[DFT-r2SCAN] HMnCl3 in P-1, No. 2 (remark: not the ground state; doubtful: it includes the strain energy of another functional's geometry): formation energy = -1.18 eV/atom